Task: estimate the r2SCAN-L result for CW [Fm-3m, cubic].
Answer: unit-cell volume 84.28 Å³ and number of formula units Z 4

Task: estimate the r2SCAN+D4 result for β-GaS [P63/mmc].
Answer: volume of the conventional unit cell (Z = 4) 173.0 Å³

Task: estimate the r2SCAN result for B5BeZr3 [P-6m2, hexagonal].
Answer: volume of the unit cell 96.48 Å³ and number of atoms in the cell 9

Q: What does rev-vdW-DF2 give for F6H8N2Ti [P-3m1, trigonal]?
A: The conventional cell volume (Z = 1) is 141.7 Å³ and the volume per atom is 8.338 Å³.

Task: estimate the PBE0 result for CaF6Ti [Fm-3m, cubic].
Answer: unit cell volume (32 atoms) 562.2 Å³ and volume per atom 17.57 Å³

Task: estimate the SevenNet-0 (machine-learned potential) result for Al3GaS6 [Cm, monoclinic].
Answer: unit cell volume 499.7 Å³ and number of formula units Z 2

Q: What does PET-MAD-S 1.6 (machine-learned potential) give for Au4LuZr [C2/m, monoclinic]?
A: The unit cell volume is 231.0 Å³ and the number of formula units Z is 2.

Q: What does r2SCAN give for chalcopyrite AgGaS2?
A: The cell volume V (16 atoms) is 343.9 Å³ and the volume per atom is 21.50 Å³.

Task: estimate the optPBE-vdW result for O8SnZn6 [Fm-3m, cubic].
Answer: unit-cell volume 674.2 Å³ and number of formula units Z 4

Task: estimate the r2SCAN result for F5HgRb3 [P4/mmm, tetragonal].
Answer: unit cell volume (Z = 1) 196.0 Å³ and volume per atom 21.78 Å³

Task: estimate the PBEsol result for Fe2Ge2La [I4/mmm, tetragonal].
Answer: volume of the unit cell (Z = 2) 166.6 Å³

Task: estimate the SevenNet-l3i5+D3(BJ) (machine-learned potential) result for CaO6PbTiZr [I-4, tetragonal].
Answer: conventional cell volume 254.8 Å³ and number of formula units Z 2

Q: What does SG4 give for In4As3Sb [P3m1]?
A: The volume of the conventional unit cell is 237.5 Å³ and the number of formula units Z is 1.

Q: What does WC give for Ag2SiSrTe4 [I222, orthorhombic]?
A: The cell volume (16 atoms) is 473.1 Å³.

Task: estimate the PBEsol result for CdGa4MgO8 [F-43m, cubic].
Answer: conventional cell volume (56 atoms) 616.5 Å³

Q: What does HSE06 give for Ag2GeHgTe4 [I-4, tetragonal]?
A: The unit cell volume is 519.2 Å³ and the number of formula units Z is 2.

Task: estimate the PBEsol result for In3Y [I4/mmm, tetragonal].
Answer: volume of the conventional unit cell 193.9 Å³ and number of atoms in the cell 8

Q: What does r2SCAN give for CCr2P4Ti2Zr [Imm2, orthorhombic]?
A: The unit-cell volume (20 atoms) is 298.4 Å³.

Q: What does PBEsol+SOC give for O3Os [P6/mmm, hexagonal]?
A: The unit-cell volume is 41.69 Å³ and the number of atoms in the cell is 4.

Q: What does r2SCAN+rVV10 give for C15H20Cl2NRh [P21/m]?
A: The unit-cell volume (Z = 2) is 730.9 Å³.

Q: What does r2SCAN+D3(BJ) give for CGe [P-6m2, hexagonal]?
A: The cell volume (Z = 4) is 96.09 Å³.

Q: What does MACE-MPA-0 (machine-learned potential) give for Ca4CdCuO6 [C2/m, monoclinic]?
A: The unit cell volume is 331.6 Å³ and the number of atoms in the cell is 24.

Task: estimate the r2SCAN result for TaRhAgCu [F-43m].
Answer: unit-cell volume (Z = 4) 241.4 Å³

Task: estimate the PET-MAD-S 1.6 (machine-learned potential) result for C2Zr3 [P6_3/mmc, hexagonal].
Answer: volume of the conventional unit cell 160.4 Å³ and number of formula units Z 2